1. CuNiZr in No. 107: MACE-MPA-0 (machine-learned potential) unit cell volume (Z = 2) 91.84 Å³